Calculated properties

ScO(OH)·H₂O [#4] was studied in r2SCAN+D4, where its total spin moment equals 0.00 μB/formula unit.